DFT results

monoclinic zirconia was studied in DFT (r2SCAN), where its clamped-ion dielectric permittivity ε(∞) equals 4.88. In experiments on ZrO2 (phase not stated), the electronic permittivity is 4.8 (from refractive index squared).
Within DFT (PBE), Ir3ZrB4 in P63/m is found to have a V/N of 11.1 A^3/atom.
Ir3Zr2GdSb3 in Imm2 was studied in DFT (r2SCAN), where its largest site-resolved magnetic moment equals 7.08 μ_B, its J_s equals 0.45 T, its modulus of the electron spin polarization P(E_F) equals 23 % and its energy gain of the FM state over the most stable alternative spin configuration equals 4 meV per magnetic atom.
Within DFT (r2SCAN), Mo2AsB in P-6m2 is found to have an intrinsic resistivity at 300 K of 26.3 μΩ-cm.